Crystal, Symmetry, Theory, Result
tetragonal Ca4SbBiO, "I4mm, #107", MACE-MPA-0 (machine-learned potential), volume of the unit cell 376.3 Å³; number of atoms in the cell 14
ZnMnTeO6, P312, r2SCAN+U, volume of the unit cell (9 atoms) 96.48 Å³